{"compound": "HfBi2MgO6", "space_group": "R3, No. 146", "method": "DFT (PBEsol)", "static dielectric constant κ": 39.2}
{"compound": "Sn2Si3C4Ge", "space_group": "R3m", "system": "at 6 GPa", "method": "DFT (PBEsol)", "lowest zone-center optical phonon frequency (negative if imaginary) [cm-1]": 61.75}
{"compound": "K2GeBr6", "space_group": "I4/m", "method": "DFT (PBEsol)", "theoretical bandgap [eV]": 0.99}
{"compound": "CrBF5", "space_group": "C2/c, No. 15", "method": "r2SCAN+U", "conduction-band density-of-states effective mass [m_0]": 3.8, "effective density of states for electrons at T = 300 K [cm⁻³]": 1.9e+20, "energy difference from the first conduction band to the next with the same spin [eV]": 0.43, "opposite-spin CB edge relative to the overall CB minimum [eV]": 1.61, "valence-band hole effective mass [m_0]": 23, "density-of-states mass md* for holes [m_0]": 12}
{"compound": "Al3Cr2", "space_group": "P4132, No. 213", "method": "r2SCAN meta-GGA", "theoretical bandgap [eV]": 0.00}
{"compound": "wurtzite GaN", "space_group": "P63mc, No. 186", "system": "(10-10) plane strained biaxially by +3%", "method": "r2SCAN meta-GGA", "strain energy [meV/atom]": 24.80, "avg. in-plane stress (+ = tension) [GPa]": 11.24}
{"compound": "AuRbSe", "space_group": "Cmcm, No. 63", "system": "(100) facet, 6.8-Å-thick slab", "method": "HSE06 hybrid DFT", "surface electron affinity [eV]": 2.39}
{"compound": "Rh5CsS8", "space_group": "C2/m, No. 12", "system": "neutral S vacancy, 4i site at (0.08, 0, 0.63), S-rich conditions", "method": "r2SCAN meta-GGA", "ΔEf [eV]": 2.06}
{"compound": "La4Se3", "space_group": "R-3m, No. 166", "method": "r2SCAN+rVV10", "heat of formation [eV/atom]": -1.88}
{"compound": "ZnNi5Fe4", "space_group": "Pmmm, No. 47", "system": "(001) facet", "method": "r2SCAN meta-GGA", "workfunction [eV]": 4.53}
{"compound": "YRbSe4", "space_group": "P4/nbm, No. 125", "method": "r2SCAN+rVV10", "C11 [GPa]": 80.7, "C12 [GPa]": 48.0, "C13 [GPa]": 16.0, "C33 [GPa]": 59.0, "C44 [GPa]": 16.7, "C66 [GPa]": 55.0}
{"compound": "Lu2Ba3O7", "space_group": "I4/mmm, No. 139", "system": "+2% biaxial strain parallel to (110), zero out-of-plane strain", "method": "r2SCAN meta-GGA", "lowest zone-center optical phonon frequency (negative if imaginary) [cm-1]": 43.38}
{"compound": "TlSH", "space_group": "Cmcm, No. 63", "method": "r2SCAN meta-GGA", "energy separation between the two highest valence bands [eV]": 1.31}
{"compound": "Zr2Ag2Zn15", "space_group": "R-3m", "method": "r2SCAN meta-GGA", "average partial charge on zirconium by Bader partitioning [e]": 1.47, "average partial charge on silver by Bader partitioning [e]": -0.43, "average partial charge on zinc by Bader partitioning [e]": -0.14}
{"compound": "SnAlTa6", "space_group": "Pm-3, No. 200", "method": "r2SCAN meta-GGA", "reflectivity for light of wavelength 450 nm [%]": 54, "reflectivity for light of wavelength 550 nm [%]": 58, "reflectivity for light of wavelength 633 nm [%]": 56, "reflectivity for light of wavelength 650 nm [%]": 56}
{"compound": "α-FeP4", "space_group": "P21/c", "system": "electrons", "method": "r2SCAN+SOC", "remark": "The undoped crystal's own electrons and holes change the coefficient by 10 μV/K or more up to 10¹⁸ per cm³ at 900 K, and the second set's often at heavier doping and lower temperature too. Those values hang on the gap, and on giving electrons and holes the same relaxation time. r2SCAN usually makes a gap too narrow", "Seebeck coefficient at 300 K and a carrier concentration of 1e+18 cm⁻³ [μV K⁻¹]": -533, "Seebeck coefficient at 300 K and a carrier concentration of 1e+19 cm⁻³ [μV K⁻¹]": -338, "Seebeck coefficient at 300 K and a carrier concentration of 1e+20 cm⁻³ [μV K⁻¹]": -172}